Simulation summary

According to r²SCAN, orthorhombic Mn$_6$Ga$_5$Al (Cmmm, orthorhombic) has a Mn 3d PDOS at E$_F$ (states/eV/Mn atom) of 0.40, a Ga 4s PDOS at E$_F$ (states/eV/Ga atom) of 0.007, a Ga 4p PDOS at E$_F$ (states/eV/Ga atom) of 0.19 and an Al 3p PDOS at E$_F$ (states/eV/Al atom) of 0.17. At the r²SCAN+rVV10 level, monoclinic K$_3$PuZr$_2$Te$_6$ (C2/m, monoclinic) shows a Pu 6d PDOS at E$_F$ (states/eV/Pu atom) of 0.27, a Pu 5f PDOS at E$_F$ (states/eV/Pu atom) of 1.13, a Zr 4d PDOS at E$_F$ (states/eV/Zr atom) of 1.02, a Te 5s PDOS at E$_F$ (states/eV/Te atom) of 0.002 and a Te 5p PDOS at E$_F$ (states/eV/Te atom) of 0.063. At the r²SCAN+rVV10 level, orthorhombic TlAuSe (Imma, orthorhombic) shows a Tl 6s PDOS at E$_F$ (states/eV/Tl atom) of 0.005, a Tl 6p PDOS at E$_F$ (states/eV/Tl atom) of 0.014, an Au 5d PDOS at E$_F$ (states/eV/Au atom) of 0.011 and a Se 4p PDOS at E$_F$ (states/eV/Se atom) of 0.061. According to r²SCAN, orthorhombic Ba$_2$Pt$_2$In (Immm, orthorhombic) has a Ba 5d PDOS at E$_F$ (states/eV/Ba atom) of 0.51, a Pt 5d PDOS at E$_F$ (states/eV/Pt atom) of 0.28, an In 5s PDOS at E$_F$ (states/eV/In atom) of 0.056 and an In 5p PDOS at E$_F$ (states/eV/In atom) of 0.83. According to r²SCAN, Ti6Ga2As (P-62m) has a Ti 3d PDOS at E$_F$ (states/eV/Ti atom) of 1.01, a Ga 4s PDOS at E$_F$ (states/eV/Ga atom) of 0.014, a Ga 4p PDOS at E$_F$ (states/eV/Ga atom) of 0.15, an As 4s PDOS at E$_F$ (states/eV/As atom) of 0.020 and an As 4p PDOS at E$_F$ (states/eV/As atom) of 0.028. According to r²SCAN, Ta4CoNi (P4/mcc) has a Ta 5d PDOS at E$_F$ (states/eV/Ta atom) of 0.93, a Co 3d PDOS at E$_F$ (states/eV/Co atom) of 0.65 and a Ni 3d PDOS at E$_F$ (states/eV/Ni atom) of 0.38. According to r²SCAN, tetragonal GaAl$_3$ (I4/mmm, tetragonal) has a Ga 4s PDOS at E$_F$ (states/eV/Ga atom) of 0.12, a Ga 4p PDOS at E$_F$ (states/eV/Ga atom) of 0.22 and an Al 3p PDOS at E$_F$ (states/eV/Al atom) of 0.23. According to r²SCAN, Hf3Ni7Si4 (C2/m) has a Hf 5d PDOS at E$_F$ (states/eV/Hf atom) of 0.71, a Ni 3d PDOS at E$_F$ (states/eV/Ni atom) of 0.62 and a Si 3p PDOS at E$_F$ (states/eV/Si atom) of 0.36. At the r²SCAN level, orthorhombic Zr$_3$NiIr$_2$ZnIn$_2$ (Amm2, orthorhombic) shows a Zr 4d PDOS at E$_F$ (states/eV/Zr atom) of 0.78, a Ni 3d PDOS at E$_F$ (states/eV/Ni atom) of 0.56, an Ir 5d PDOS at E$_F$ (states/eV/Ir atom) of 0.43, a Zn 3d PDOS at E$_F$ (states/eV/Zn atom) of 0.011, an In 5s PDOS at E$_F$ (states/eV/In atom) of 0.027 and an In 5p PDOS at E$_F$ (states/eV/In atom) of 0.51. According to r²SCAN, monoclinic Ca$_5$PuS$_6$ (C2/m, monoclinic) has a Ca 3d PDOS at E$_F$ (states/eV/Ca atom) of 0.20, a Pu 6d PDOS at E$_F$ (states/eV/Pu atom) of 0.31, a Pu 5f PDOS at E$_F$ (states/eV/Pu atom) of 3.11 and a S 3p PDOS at E$_F$ (states/eV/S atom) of 0.023. At the r²SCAN level, tetragonal Y$_3$Pd$_{12}$Ag (P4/mmm, tetragonal) shows an Y 4d PDOS at E$_F$ (states/eV/Y atom) of 0.36, a Pd 4d PDOS at E$_F$ (states/eV/Pd atom) of 0.61 and an Ag 4d PDOS at E$_F$ (states/eV/Ag atom) of 0.14. At the r²SCAN level, GdTcRhSi2 (I-4m2) shows a Gd 5d PDOS at E$_F$ (states/eV/Gd atom) of 0.62, a Gd 4f PDOS at E$_F$ (states/eV/Gd atom) of 0.033, a Tc 4d PDOS at E$_F$ (states/eV/Tc atom) of 1.02, a Rh 4d PDOS at E$_F$ (states/eV/Rh atom) of 0.25 and a Si 3p PDOS at E$_F$ (states/eV/Si atom) of 0.20. At the r²SCAN level, orthorhombic Au$_2$Ga (Cmc2$_1$, orthorhombic) shows an Au 5d PDOS at E$_F$ (states/eV/Au atom) of 0.052, a Ga 4s PDOS at E$_F$ (states/eV/Ga atom) of 0.071 and a Ga 4p PDOS at E$_F$ (states/eV/Ga atom) of 0.20. According to r²SCAN, orthorhombic Ni$_6$CuAl$_5$ (Immm, orthorhombic) has a Ni 3d PDOS at E$_F$ (states/eV/Ni atom) of 0.56, a Cu 3d PDOS at E$_F$ (states/eV/Cu atom) of 0.13 and an Al 3p PDOS at E$_F$ (states/eV/Al atom) of 0.27. At the r²SCAN level, Sc6Cu5Ga (Cmmm) shows a Sc 3d PDOS at E$_F$ (states/eV/Sc atom) of 0.76, a Cu 3d PDOS at E$_F$ (states/eV/Cu atom) of 0.11, a Ga 4s PDOS at E$_F$ (states/eV/Ga atom) of 0.020 and a Ga 4p PDOS at E$_F$ (states/eV/Ga atom) of 0.44. According to r²SCAN, La2MgPd4As3 (P-4m2) has a La 5d PDOS at E$_F$ (states/eV/La atom) of 0.70, a La 4f PDOS at E$_F$ (states/eV/La atom) of 0.090, a Pd 4d PDOS at E$_F$ (states/eV/Pd atom) of 0.26, an As 4s PDOS at E$_F$ (states/eV/As atom) of 0.022 and an As 4p PDOS at E$_F$ (states/eV/As atom) of 0.37. At the r²SCAN level, tetragonal CoRhPt (I4mm, tetragonal) shows a Co 3d PDOS at E$_F$ (states/eV/Co atom) of 0.65, a Rh 4d PDOS at E$_F$ (states/eV/Rh atom) of 0.65 and a Pt 5d PDOS at E$_F$ (states/eV/Pt atom) of 0.39. At the r²SCAN level, LaIr2Ga5 (Immm) shows a La 5d PDOS at E$_F$ (states/eV/La atom) of 0.40, a La 4f PDOS at E$_F$ (states/eV/La atom) of 0.13, an Ir 5d PDOS at E$_F$ (states/eV/Ir atom) of 0.46, a Ga 4s PDOS at E$_F$ (states/eV/Ga atom) of 0.037 and a Ga 4p PDOS at E$_F$ (states/eV/Ga atom) of 0.26. At the r²SCAN level, β-nickel hydride shows a Ni 3d PDOS at E$_F$ (states/eV/Ni atom) of 0.63 and a H 1s PDOS at E$_F$ (states/eV/H atom) of 0.059. According to r²SCAN, tetragonal MoPd$_6$Ga (P4/mmm, tetragonal) has a Mo 4d PDOS at E$_F$ (states/eV/Mo atom) of 1.46, a Pd 4d PDOS at E$_F$ (states/eV/Pd atom) of 0.22, a Ga 4s PDOS at E$_F$ (states/eV/Ga atom) of 0.031 and a Ga 4p PDOS at E$_F$ (states/eV/Ga atom) of 0.31. According to r²SCAN, Ba2Pd3 (Cmce) has a Ba 5d PDOS at E$_F$ (states/eV/Ba atom) of 0.25 and a Pd 4d PDOS at E$_F$ (states/eV/Pd atom) of 0.066. At the r²SCAN level, Sr4InAl (P-1) shows a Sr 4d PDOS at E$_F$ (states/eV/Sr atom) of 0.28, an In 5s PDOS at E$_F$ (states/eV/In atom) of 0.009, an In 5p PDOS at E$_F$ (states/eV/In atom) of 0.59 and an Al 3p PDOS at E$_F$ (states/eV/Al atom) of 0.56. According to r²SCAN, monoclinic Sc$_5$Ni (C2/m, monoclinic) has a Sc 3d PDOS at E$_F$ (states/eV/Sc atom) of 0.74 and a Ni 3d PDOS at E$_F$ (states/eV/Ni atom) of 0.40. According to r²SCAN, Pd8InSb2 (C2/m) has a Pd 4d PDOS at E$_F$ (states/eV/Pd atom) of 0.26, an In 5s PDOS at E$_F$ (states/eV/In atom) of 0.074, an In 5p PDOS at E$_F$ (states/eV/In atom) of 0.29, a Sb 5s PDOS at E$_F$ (states/eV/Sb atom) of 0.071 and a Sb 5p PDOS at E$_F$ (states/eV/Sb atom) of 0.45. At the r²SCAN level, Mg4Cu2Ga3 (C2/m) shows a Cu 3d PDOS at E$_F$ (states/eV/Cu atom) of 0.078, a Ga 4s PDOS at E$_F$ (states/eV/Ga atom) of 0.060 and a Ga 4p PDOS at E$_F$ (states/eV/Ga atom) of 0.45. At the r²SCAN level, MnRhIr2 (P4/mmm) shows a Mn 3d PDOS at E$_F$ (states/eV/Mn atom) of 0.55, a Rh 4d PDOS at E$_F$ (states/eV/Rh atom) of 0.92 and an Ir 5d PDOS at E$_F$ (states/eV/Ir atom) of 0.97. At the r²SCAN level, tetragonal TaNb$_2$Si$_2$ (P4/mbm, tetragonal) shows a Ta 5d PDOS at E$_F$ (states/eV/Ta atom) of 1.15, a Nb 4d PDOS at E$_F$ (states/eV/Nb atom) of 0.68 and a Si 3p PDOS at E$_F$ (states/eV/Si atom) of 0.12. At the r²SCAN+rVV10 level, monoclinic In$_3$SnBi (C2/m, monoclinic) shows an In 5s PDOS at E$_F$ (states/eV/In atom) of 0.092, an In 5p PDOS at E$_F$ (states/eV/In atom) of 0.33, a Sn 5s PDOS at E$_F$ (states/eV/Sn atom) of 0.078, a Sn 5p PDOS at E$_F$ (states/eV/Sn atom) of 0.39, a Bi 6s PDOS at E$_F$ (states/eV/Bi atom) of 0.044 and a Bi 6p PDOS at E$_F$ (states/eV/Bi atom) of 0.43. At the r²SCAN level, chi-phase Hf$_5$Re$_{24}$ shows a Hf 5d PDOS at E$_F$ (states/eV/Hf atom) of 0.47 and a Re 5d PDOS at E$_F$ (states/eV/Re atom) of 0.77. According to r²SCAN, tetragonal TiRhPdSn (I-4m2, tetragonal) has a Ti 3d PDOS at E$_F$ (states/eV/Ti atom) of 0.38, a Rh 4d PDOS at E$_F$ (states/eV/Rh atom) of 0.31, a Pd 4d PDOS at E$_F$ (states/eV/Pd atom) of 0.20, a Sn 5s PDOS at E$_F$ (states/eV/Sn atom) of 0.002 and a Sn 5p PDOS at E$_F$ (states/eV/Sn atom) of 0.17. At the r²SCAN level, orthorhombic SmCo2Al8 (Pbam, No. 55) shows a Sm 5d PDOS at E$_F$ (states/eV/Sm atom) of 0.60, a Co 3d PDOS at E$_F$ (states/eV/Co atom) of 0.64 and an Al 3p PDOS at E$_F$ (states/eV/Al atom) of 0.18. At the r²SCAN+rVV10 level, rhombohedral Cs$_3$ThU$_3$Se$_8$ (R-3m, rhombohedral) shows a Th 6d PDOS at E$_F$ (states/eV/Th atom) of 0.023, a Th 5f PDOS at E$_F$ (states/eV/Th atom) of 0.005, a U 6d PDOS at E$_F$ (states/eV/U atom) of 0.020, a U 5f PDOS at E$_F$ (states/eV/U atom) of 0.15 and a Se 4p PDOS at E$_F$ (states/eV/Se atom) of 0.007.